Computed values

As measured, CuAl (C2/m) has a band gap of 0 eV (metallic, no gap). Within MS2, cubic CuAl [Pm-3m] is found to have a computed band gap of 0.00 eV.